Calculated properties

CdGeSiO₅ (C2/c) was studied in a calculation of effective masses (r2SCAN on HSE06's structure, without spin-orbit coupling), where its hole DOS mass equals 10.78 m₀, its maximum eigenvalue of the hole effective-mass tensor equals 36.5 m₀ and its minimum splitting between the top two valence bands near the VBM equals 0.09 eV.